DFT results

formula & space group & case & functional & remark & result \\
\hline
TiS & P$\bar{6}$m2 & shear strain of +1.5% between the [1$\bar{1}$00] and [0001] directions & HSE06 hybrid DFT & - & frequency of the lowest Γ-point optical mode (negative values denote imaginary frequencies) 336.5 1/cm \\
Pd$_{5}$InGe & P4/mmm & neutral Pd antisite on the In site, 28-atom simulation cell & r2SCAN-L & - & density of states N(E) averaged over approximately E$_{F}$ ± 0.4 eV 0.468 states/eV per atom \\
RaHgF$_{4}$ & C2/c & - & r2SCAN meta-GGA & - & average Bader volume of Ra 27.9 Å³; average Bader volume of Hg 20.3 Å³; average Bader volume of F 16.2 Å³ \\
Ag$_{2}$InAsS$_{4}$ & P1 & - & r2SCAN meta-GGA & - & average LO phonon energy 24 meV \\
Hf$_{3}$Co$_{4}$Ge$_{2}$Si$_{2}$ & Immm & neutral Ge vacancy, 33-atom simulation cell & r2SCAN+rVV10 & - & density of states N(E) averaged over approximately E$_{F}$ ± 0.4 eV 0.621 states/eV per atom \\
CaYCu$_{4}$ & Immm & - & r2SCAN meta-GGA & - & spectral width of the hyperbolic regime 0.00 eV; interband ε$_{2}$ averaged over 800–2500 nm 34 \\
KAgNpBr$_{6}$ & P$\bar{3}$1c & - & r2SCAN+rVV10 shifted to the HSE06 gap & - & calculated offset of the absorption onset above the band gap 0.07 eV; direct absorption onset at α = 10 μm⁻¹ 2.55 eV; α$_{dir}$(589 nm) 0.00 per μm; maximum theoretical PV efficiency for a 0.5-micrometer-thick absorber (direct absorption only) 10.5 % \\
Sc6RhZn3 & P21/m & - & r2SCAN meta-GGA & - & EFG tensor eigenvalue V$_{zz}$ for Rh -5.93 ×10²¹ V/m²; Rh-site field-gradient asymmetry parameter 0.61 \\
Fr2Pu2O7 & C2/m & - & r2SCAN meta-GGA & - & distance to the convex hull 0.0 meV per atom; volumetric mass density 7.93 g/cc; formation energy with SOC -2.636 eV atom⁻¹ \\
Sc2Mg3Cu2 & Cmmm & - & r2SCAN meta-GGA & - & minimum Cu–Cu interatomic distance 2.54 Å; nearest-neighbour bond length d(Mg–Cu) 2.66 Å; nearest-neighbour bond length d(Sc–Cu) 2.70 Å; minimum Mg–Mg interatomic distance 3.13 Å \\
Ti$_{11}$Ni$_{4}$Zn$_{9}$ & Cmmm & - & r2SCAN meta-GGA & - & calculated electronic band gap 0.00 eV \\
Fr2RbRuF6 & Fm-3m & - & r2SCAN shifted to the HSE06 gap & - & α$_{dir}$(589 nm) 0.00 per μm; maximum theoretical PV efficiency for a 0.5-micrometer-thick absorber (direct absorption only) 0.0 % \\
Na$_{2}$Ga$_{2}$O$_{2}$SSe & Pm & - & r2SCAN meta-GGA & - & calculated E$_{g}$ (direct) 2.999 eV \\
La$_{2}$MnZnAs$_{2}$S$_{2}$ & P$\bar{4}$m2 & (100) plane strained biaxially by +1% & MACE-MPA-0 (machine-learned potential) & - & volume 23.2 Å3/atom \\
monoclinic TaSe$_{3}$(001)/cubic Lu$_{2}$O$_{3}$(100) interface & - & - & r2SCAN+rVV10 & this method failed a lab check: work of separation & ideal work of separation 1.03 J m-2 \\
Al8Sn & I4/mmm & - & DFT-LDA & - & density of states N(E) averaged over approximately E$_{F}$ ± 0.2 eV 0.404 states/eV per atom \\